OsPaCsO₆ (space group No. 74) was studied in r2SCAN, where its energy above hull equals 40 meV/atom, its cohesive energy equals 5.92 eV/atom, its states at Fermi level equals 0.56 per eV per atom, its unenhanced Sommerfeld coefficient equals 11.79 mJ/(mol K²), its density equals 6.90 g/cm³ and its formation energy with spin-orbit coupling equals -2.359 eV/atom. Within r²SCAN+rVV10, amorphous Ge25S67Se8 (remark: a learned potential made the glass) is found to have a vibrational entropy at 300 K of 3.84 k_B per atom and a zero-point energy of 41.8 meV/atom. HgCuAgGeSe₄ (space group No. 82) was studied in r²SCAN+rVV10, where its energy above hull equals 12 meV/atom, its cohesive energy equals 3.12 eV/atom, its states at Fermi level equals 0.005 per eV per atom, its unenhanced Sommerfeld coefficient equals 0.088 mJ/(mol K²), its density equals 6.47 g/cm³ and its formation energy with spin-orbit coupling equals -0.254 eV/atom. GaNaTe₂ (space group No. 140) was studied in r²SCAN+rVV10, harmonic, where its top of the phonon spectrum by r2SCAN equals 240 cm⁻¹, its vibrational entropy at 298 K by r2SCAN equals 176.4 J/(mol K), its most imaginary phonon (negative, or 0 if there is none) by r2SCAN equals 0 cm⁻¹, its root-mean-square displacement of Te along one axis at 0 K by r2SCAN equals 0.0429 Å, its mean frequency of Te's vibrations by r2SCAN equals 96 cm⁻¹ and its mean force constant of Te by r2SCAN equals 89 N/m. PbAuCl6 (space group C2/m) was studied in r²SCAN+rVV10, where its energy above hull equals 67 meV/atom, its cohesive energy equals 2.59 eV/atom, its states at Fermi level equals 0.11 per eV per atom, its unenhanced Sommerfeld coefficient equals 2.08 mJ/(mol K²), its density equals 4.81 g/cm³ and its formation energy with spin-orbit coupling equals -0.719 eV/atom. TlMnMoO6 (space group P312) was studied in r²SCAN+U, where its energy above hull equals 93 meV/atom, its states at Fermi level equals 0.20 per eV per atom, its unenhanced Sommerfeld coefficient equals 4.23 mJ/(mol K²), its density equals 6.74 g/cm³ and its formation energy with spin-orbit coupling equals -1.594 eV/atom. Within r2SCAN, Sc3Co (space group Cmcm) is found to have an energy above hull of 27 meV/atom, a cohesive energy of 4.32 eV/atom, a states at Fermi level of 0.75 per eV per atom, an unenhanced Sommerfeld coefficient of 7.08 mJ/(mol K²) and a density of 3.91 g/cm³. Within r2SCAN, Fe2VSe4 (space group C2/m) is found to have an energy above hull of 79 meV/atom, a cohesive energy of 4.00 eV/atom, a states at Fermi level of 0.28 per eV per atom, an unenhanced Sommerfeld coefficient of 4.69 mJ/(mol K²) and a density of 5.53 g/cm³. The (100) surface of BaPd2Sb2 (space group P4/nmm) (4.7 Å film) was studied in PBEsol+DMFT, where its electronic heat capacity coefficient γ equals 6.035 mJ/(mol K²). PdSc₆Sb₂ (space group No. 189) was studied in r2SCAN, where its energy above hull equals 28 meV/atom, its cohesive energy equals 4.50 eV/atom, its states at Fermi level equals 0.72 per eV per atom, its unenhanced Sommerfeld coefficient equals 15.21 mJ/(mol K²), its density equals 5.06 g/cm³ and its formation energy with spin-orbit coupling equals -0.791 eV/atom. Within r2SCAN, Mg6Cd2Ga (space group P-62m) is found to have an energy above hull of 0.0 meV/atom, a cohesive energy of 1.81 eV/atom, a states at Fermi level of 0.35 per eV per atom, an unenhanced Sommerfeld coefficient of 7.47 mJ/(mol K²) and a density of 3.89 g/cm³. Within r2SCAN, Al₄Zn₂Ba₃ (space group No. 187) is found to have an energy above hull of 60 meV/atom, a cohesive energy of 2.83 eV/atom, a states at Fermi level of 0.54 per eV per atom, an unenhanced Sommerfeld coefficient of 11.43 mJ/(mol K²) and a density of 3.92 g/cm³. Rb₂Se₂O₇ (space group No. 15) was studied in r2SCAN, where its isochoric heat capacity (50 K) equals 80 J/(mol K), its isochoric heat capacity (100 K) equals 129 J/(mol K), its isochoric heat capacity (200 K) equals 182 J/(mol K), its isochoric heat capacity (298 K) equals 211 J/(mol K), its isochoric heat capacity (600 K) equals 251 J/(mol K) and its isochoric heat capacity (1000 K) equals 265 J/(mol K). MoTa₂Si₆ (space group No. 21) was studied in PET-OMAD-S (machine-learned potential), where its lowest optical phonon at the zone centre (negative if imaginary) equals 129.3 cm⁻¹, its mean linear thermal expansion coefficient at 300 K equals 7.906 10⁻⁶/K, its mean Grüneisen parameter at 300 K equals 1.680, its heat capacity at constant pressure at 300 K equals 197.91 J/(mol K) and its entropy at 298.15 K equals 207.63 J/(mol K). Within r2SCAN, Cr₃Tl₂Se₆ (space group No. 12) is found to have an energy above hull of 1 meV/atom, a cohesive energy of 3.44 eV/atom, a states at Fermi level of 0.28 per eV per atom, an unenhanced Sommerfeld coefficient of 7.4 mJ/(mol K²), a density of 6.42 g/cm³ and a formation energy with spin-orbit coupling of -0.705 eV/atom. Within PBEsol+DMFT, FeRuSrGe₂ (space group No. 119) is found to have an electronic heat capacity coefficient γ of 56.70 mJ/(mol K²). Within r2SCAN, ordered ZnGe₀.₅Si₀.₅As₂ (space group No. 121) is found to have an isochoric heat capacity (50 K) of 25.6 J/(mol K), an isochoric heat capacity (100 K) of 56.0 J/(mol K), an isochoric heat capacity (200 K) of 83.2 J/(mol K), an isochoric heat capacity (298 K) of 91.6 J/(mol K), an isochoric heat capacity (600 K) of 97.6 J/(mol K) and an isochoric heat capacity (1000 K) of 98.8 J/(mol K). Zr3CuC (space group Cmcm) was studied in r²SCAN, harmonic, at constant volume, where its harmonic heat capacity at 298 K by r2SCAN equals 110.0 J/(mol K). AgGe₂As₃ (space group No. 9) was studied in r2SCAN, where its vibrational entropy (50 K) equals 32.4 J/(mol K), its vibrational entropy (100 K) equals 82.8 J/(mol K), its vibrational entropy (200 K) equals 163.8 J/(mol K), its vibrational entropy (298 K) equals 218.4 J/(mol K), its vibrational entropy (600 K) equals 319.8 J/(mol K) and its vibrational entropy (1000 K) equals 395.4 J/(mol K). AlVTiN (space group No. 187) was studied in PBEsol+DMFT, where its electronic heat capacity coefficient γ equals 8.684 mJ/(mol K²). Within r2SCAN, LaYPt4Sn2 (space group P-6m2) is found to have an energy above hull of 39 meV/atom, a cohesive energy of 5.70 eV/atom, a states at Fermi level of 0.47 per eV per atom, an unenhanced Sommerfeld coefficient of 8.96 mJ/(mol K²), a density of 12.23 g/cm³ and a formation energy with spin-orbit coupling of -1.004 eV/atom. Sr3Zn3Al (space group Cmcm) was studied in r²SCAN, harmonic, where its ratio of the lowest phonon gap's upper edge to its lower (1 if there is no gap) by r2SCAN equals 1.4, its zero-point energy by r2SCAN equals 20.4 meV per atom and its vibrational entropy at 298 K by r2SCAN equals 302.4 J/(mol K). Within r2SCAN, Mg3Rh3Si8 (space group F-43m) is found to have an energy above hull of 39 meV/atom, a cohesive energy of 4.64 eV/atom, a states at Fermi level of 0.39 per eV per atom, an unenhanced Sommerfeld coefficient of 12.9 mJ/(mol K²) and a density of 4.47 g/cm³. Cu₆La₂Si₃ (space group No. 189) was studied in r2SCAN, where its energy above hull equals 116 meV/atom, its cohesive energy equals 4.46 eV/atom, its states at Fermi level equals 0.54 per eV per atom, its unenhanced Sommerfeld coefficient equals 13.9 mJ/(mol K²) and its density equals 6.53 g/cm³. NbPt7 (space group Fm-3m) was studied in PBEsol+DMFT, where its electronic heat capacity coefficient γ equals 21.848 mJ/(mol K²). Within r2SCAN, Mg₅Ba (space group No. 191) is found to have an energy above hull of 7 meV/atom, a cohesive energy of 1.84 eV/atom, a states at Fermi level of 0.56 per eV per atom, an unenhanced Sommerfeld coefficient of 7.98 mJ/(mol K²) and a density of 2.45 g/cm³. Pt₂Pd₅Ni₅ (space group No. 12) was studied in r2SCAN, where its energy above hull equals 43 meV/atom, its cohesive energy equals 4.61 eV/atom, its states at Fermi level equals 1.03 per eV per atom, its unenhanced Sommerfeld coefficient equals 29.3 mJ/(mol K²), its density equals 12.58 g/cm³ and its formation energy with spin-orbit coupling equals -0.015 eV/atom. Within r2SCAN, Pt₂ScSi₃ (space group No. 12) is found to have an energy above hull of 83 meV/atom, a cohesive energy of 5.69 eV/atom, a states at Fermi level of 0.23 per eV per atom, an unenhanced Sommerfeld coefficient of 3.18 mJ/(mol K²), a density of 9.02 g/cm³ and a formation energy with spin-orbit coupling of -0.789 eV/atom. Co₂Ag₃Cl₈ (space group No. 12) was studied in r²SCAN+U, where its energy above hull equals 52 meV/atom, its states at Fermi level equals 0.54 per eV per atom, its unenhanced Sommerfeld coefficient equals 16.4 mJ/(mol K²) and its density equals 3.93 g/cm³. V₂TaN₃ (space group No. 155) (lattice parameters set to TaW₂N₃ values) was studied in PBEsol+DMFT, where its electronic heat capacity coefficient γ equals 1.278 mJ/(mol K²). GaAuLaCa (space group No. 216) was studied in r2SCAN, where its energy above hull equals 67 meV/atom, its cohesive energy equals 3.78 eV/atom, its states at Fermi level equals 0.69 per eV per atom, its unenhanced Sommerfeld coefficient equals 6.48 mJ/(mol K²), its density equals 7.24 g/cm³ and its formation energy with spin-orbit coupling equals -0.717 eV/atom. Within r²SCAN, harmonic, at constant volume, TaNaO₃ (space group No. 161) is found to have a harmonic heat capacity at 298 K by r2SCAN of 99.0 J/(mol K).